Calculated properties

monoclinic AgGaP₂S₆ in C2 by DFT (r2SCAN) (remark: signs depend on the cell's orientation) → d22 (SHG) -8.82 pm/V, d16 (SHG) 4.79 pm/V, d23 (SHG) 0.67 pm/V, d14 (SHG) -0.24 pm/V
tetragonal CaRhCoP₂ in I4̄m2, +4.5% shear strain between [110] and [001] by DFT (r2SCAN) → net spin moment 0.25 Bohr magnetons per atom
LiBeP in P63mc, bands: r2scan, direction: fastest, kelvin: 300, field: 100, length: 50 by Monte Carlo on r2SCAN's valleys → μ_e along the field (Monte Carlo) 280 cm²/(V s)
monoclinic LaCoAl in P2₁/c by DFT (r2SCAN) → real dielectric function ε_1(633 nm) 4.9, imaginary part of the relative permittivity at 633 nm 20
TiAl₂/AlGaN₂(0001̄) metal-semiconductor junction by DFT (r2SCAN) → interface energy E_int 0.01 J m-2
tetragonal LaRhGa₄Ge₂ in P4/mmm by PBEsol with the coupling to phonons → Sommerfeld coefficient 9.40 mJ/(mol K²)
monolayer PbI2 on VSe2 by r2SCAN+rVV10 → unrelaxed work of adhesion 0.204 J m-2, equilibrium interlayer distance d_eq 3.582 Å, work function Φ of the contact 5.235 eV, E_vac(with sheet) − E_vac(without sheet) -0.116 eV
tetragonal DyHg₆ (101) surface in P4/mmm by DFT (r2SCAN) → E_surf 0.54 J m-2
tetragonal GeS₂ in I4̄2d, point defect O_S, in the growth that favours it most by r2SCAN with HSE06 band edges (remark: further charges may be stable) → defect formation energy at mid-gap 0.45 eV
LiTaSiO5 in C2/c by hybrid DFT (HSE06) → calculated min. direct gap 5.45 eV, calculated E_gap with SO coupling 5.41 eV, calculated smallest direct gap including spin–orbit coupling (SOC) 5.41 eV
monoclinic YCrAl₁₁ in C2/m by DFT (r2SCAN) → intraband plasma frequency 4.06 eV, root-mean-square Fermi velocity 5.25 ×10⁵ m/s, electrical resistivity times electron MFP 16.8 ×10⁻¹⁶ Ω m², plasma frequency along the direction where it is lowest 2.66 eV, ħω_p (max) 4.66 eV, ρλ product along the best axis 12.9 ×10⁻¹⁶ Ω m²
CaInPuBr6 in P-31c by r2SCAN+U → magnitude of the In quadrupole coupling constant 3.70 MHz, highest-frequency In NQR line 0.579 MHz, electric field gradient V_zz at Br -9.44 ×10²¹ V/m², Br-site field-gradient asymmetry parameter 0.62, magnitude of the Br quadrupole coupling constant 70.4 MHz, highest-frequency Br NQR line 37.4 MHz